Simulation summary

C18H28CuF2N4O6 in P-1; r²SCAN+rVV10; E_hull 168 meV per atom; cohesive energy (E_coh) 4.59 eV per atom; crystallographic density D_x 1.57 g/cm³
orthorhombic CsCaI3 in Pnma; r²SCAN+rVV10; E_hull 15 meV per atom; cohesive energy (E_coh) 3.31 eV per atom; crystallographic density D_x 4.13 g/cm³; DFT+SOC formation energy -1.827 eV per atom; vs expt.: density 4.1 g/cm³ (single crystal)
Cs4La3NpS8 in R-3m; r²SCAN+rVV10; E_hull 2 meV per atom; cohesive energy (E_coh) 4.96 eV per atom; crystallographic density D_x 4.70 g/cm³; DFT+SOC formation energy -2.110 eV per atom
rhombohedral erbium oxyfluoride; DFT (r2SCAN) (remark: 4f levels left out); E_hull 0.0 meV per atom; crystallographic density D_x 8.91 g/cm³; vs expt.: ErOF (phase not stated): density 8.65 g/cm³
MnSn2SbSe5 in Cmc21; r²SCAN+rVV10; E_hull 66 meV per atom; cohesive energy (E_coh) 3.42 eV per atom; crystallographic density D_x 5.83 g/cm³; DFT+SOC formation energy -0.448 eV per atom
LiYAuGa in F-43m; DFT (r2SCAN); E_hull 44 meV per atom; cohesive energy (E_coh) 3.66 eV per atom; crystallographic density D_x 8.25 g/cm³; DFT+SOC formation energy -0.695 eV per atom
CaMg14TiO16 in P4/mmm; r²SCAN+U; E_hull 67 meV per atom; crystallographic density D_x 3.64 g/cm³
C18H17BrO4 in P-1; r²SCAN+rVV10; E_hull 244 meV per atom; cohesive energy (E_coh) 4.95 eV per atom; crystallographic density D_x 1.65 g/cm³
Na2TlLaF8 in Pmmm; DFT (r2SCAN); E_hull 27 meV per atom; cohesive energy (E_coh) 4.43 eV per atom; crystallographic density D_x 5.37 g/cm³; DFT+SOC formation energy -3.152 eV per atom
Sr2CaTi3O9 in P1; DFT (r2SCAN); E_hull 12 meV per atom; cohesive energy (E_coh) 6.46 eV per atom; crystallographic density D_x 4.75 g/cm³
FrAg2F7 in C2/c; DFT (r2SCAN); E_hull 0.0 meV per atom; crystallographic density D_x 5.19 g/cm³; DFT+SOC formation energy -1.618 eV per atom
K3Pm2SmO6 in C2/m; DFT (r2SCAN) (remark: 4f levels left out); E_hull 0.0 meV per atom; crystallographic density D_x 5.23 g/cm³